Simulation summary

orthorhombic NiGe [Pnma], -2% uniaxial strain along [001] by PBEsol+DMFT -> linear specific heat coefficient γ 1.338 mJ/(mol K²)
Ru2CuAl3, (010) film, ~12 Å thick ({110} of the parent cubic lattice) by PBEsol+DMFT -> linear specific heat coefficient γ 5.496 mJ/(mol K²)
monoclinic RuPtO4 (0 1 0) [P21/c], 6.7 Å thick film by PBEsol+DMFT -> linear specific heat coefficient γ 21.594 mJ/(mol K²)
orthorhombic RhPt2Al2 [Cmmm] by PBEsol+DMFT -> linear specific heat coefficient γ 2.805 mJ/(mol K²)